Simulation summary

| crystal | space group | method | remark | result |
|---|---|---|---|---|
| La2Cu2O5 | P42/m | HSE06 | - | computed smallest direct band-gap energy Eg,dir 3.11 eV |
| NaTlIBr | R3m | HSE06 | - | computed smallest direct band-gap energy Eg,dir 3.86 eV; computed band gap with SOC 2.99 eV; computed minimum vertical band gap in the presence of SOC 3.53 eV |
| ErCo(CN)6·4H2O | Cmcm | HSE06 | 4f levels left out | computed smallest direct band-gap energy Eg,dir 6.82 eV |
| Ag2HfF6 | C2/c | HSE06 | - | computed smallest direct band-gap energy Eg,dir 4.21 eV; computed band gap with SOC 4.08 eV; computed minimum vertical band gap in the presence of SOC 4.12 eV |